According to DFT-r2SCAN, Al$_2$Ag$_5$ (space group R-3m) has a volume of the unit cell (hexagonal axes) of 352.0 Å³ and a number of formula units Z of 3.
According to DFT-r2SCAN, Gd3Ni2Pb (space group Pnma) has a unit cell volume of 593.0 Å³, a number of atoms in the cell of 24 and a volume per atom of 24.71 Å³.
According to Tersoff (force field), C (space group R-3) (remark: doubtful) has a volume of the conventional unit cell (hexagonal axes, 24 atoms) of 131.0 Å³.
At the DFT-r2SCAN level, Co$_2$Zr$_2$Ge (space group C2/c) shows a unit cell volume of 315.6 Å³ and a number of atoms in the cell of 20.